Compound; Space group; Theory; Cell volume (14 atoms) [Å³]
Ge4WSnO8; P2/m, #10; GGA-PBEsol; 190.0